First-principles data

* cesium cerium telluride CsCe2Te6 (Amm2, no. 38): r²SCAN+rVV10 formation energy relative to the convex hull 48 meV atom⁻¹, cohesive energy Ec 3.95 eV/atom, density of states at the Fermi level 0.66 per eV per atom, γ_bare 13.95 mJ/(mol K²), theoretical density 5.79 g/cc, formation energy per atom including spin-orbit coupling -1.236 eV/atom